orthorhombic SrZrSe3 (strontium zirconium selenide) in No. 62 by r²SCAN + spin-orbit coupling (remark: The undoped crystal's own electrons and holes change the coefficient by 10 μV/K or more up to 10¹⁸ per cm³ at 600 K and up to 10¹⁹ at 900 K, and the second set's often at heavier doping and lower temperature too. Those values hang on the gap, and on giving electrons and holes the same relaxation time. r2SCAN usually makes a gap too narrow. HSE06 gives these bands a gap of 0.69 eV) → Seebeck coefficient along c at zero doping and T = 300 K 64 μV/K
CaYAg2Sn2 in P-3m1 by HSE06 → average volume per atom 24.7 Å³ per atom
La2Au2In in P4/mbm by r2SCAN → average volume per atom 26.8 Å³ per atom
monoclinic Cd2SO6H2 in No. 15, negative charge carriers (e⁻) by r²SCAN + spin-orbit coupling → Seebeck coefficient at 600 K and a carrier concentration of 1e+18 cm⁻³ -474 μV/K, Seebeck coefficient at 600 K and a carrier concentration of 1e+19 cm⁻³ -279 μV/K, Seebeck coefficient at 600 K and a carrier concentration of 1e+20 cm⁻³ -110 μV/K
orthorhombic VLa3O6 in No. 36, at 600 K by r²SCAN+U → lattice thermal conductivity along the a axis within a single 100 nm grain 1.4 W/(m K), phonon thermal conductivity in the b direction inside one 100 nm grain 1.2 W/(m K), lattice contribution to the thermal conductivity along c within one grain of size 100 nm 1.7 W/(m K)
chalcopyrite CdSiSb2 by r2SCAN → density 5.244 g/cm3, mean nearest-neighbor separation 2.655 Å, lattice constant a 6.348 Å, c-axis length 12.07 Å, average Si-site bond length (4 nearest neighbors) 2.601 Å
trigonal AuMgP in No. 156 by r2SCAN → product of resistivity and electron mean free path along the least favourable axis 29.0 ×10⁻¹⁶ Ω m²
monoclinic Al5InAs6 in No. 5, Cd_{In} defect, 1 in 4 by r²SCAN+SOC (remark: doubtful: it includes the strain energy of another functional's geometry) → substitutional energy 1.14 eV
orthorhombic PbBaO2 in No. 26 by rev-vdW-DF2 → electron effective mass m* 0.63 m_0
monoclinic AlCdAgTe3 in No. 8, Si_{Al} defect by HSE06 → (+/0) level relative to the valence band maximum 0.86 eV, (+/0) level's depth below the conduction band minimum 0.46 eV, (0/-) level relative to the valence band maximum 1.14 eV, (0/-) level's depth below the conduction band minimum 0.19 eV
Ti5Ga3B in P63/mcm, (10-10) surface by r2SCAN → workfunction 4.87 eV
cubic In5AgO8 in No. 216 by r2SCAN → theoretical electronic band gap 0.00 eV
cubic Cr2W in No. 227, Cr_{W}^0 defect, 24-atom cell by optPBE-vdW → density of electronic states g(E) within roughly 0.4 eV on either side of the Fermi level 1.300 states/eV per atom, spin polarization near the Fermi level 1.26 %, net spin magnetization integrated over the cell 3.175 Bohr magnetons, largest atomic spin magnetic moment 2.079 Bohr magnetons
orthorhombic Ga2ZnBaSi in No. 44 by r2SCAN → stiffness matrix element C11 102 GPa, stiffness matrix element C12 36.2 GPa, stiffness matrix element C13 38.7 GPa, stiffness matrix element C22 101 GPa, stiffness matrix element C23 39.8 GPa, stiffness matrix element C33 106 GPa
TaFeRuZn in F-43m by r2SCAN → magnitude of the Fe spin magnetic moment with spin-orbit coupling 2.18 Bohr magnetons
hexagonal Ga6ScY2 in No. 191 by r2SCAN → 4d-projected electron count per Y site in the occupied bands 2.0, occupied Y 4d band center relative to the Fermi level -2.15 eV, 3d-projected electron count per Sc site in the occupied bands 1.7, occupied Sc 3d band center relative to the Fermi level -1.40 eV, 4s-projected electron count per Ga site in the occupied bands 0.9, occupied Ga 4s band center relative to the Fermi level -7.36 eV